## aluminium monotelluride (R-3m)
rev-vdW-DF2 results
relative total energy (R3m phase taken as zero): 2.13 meV/atom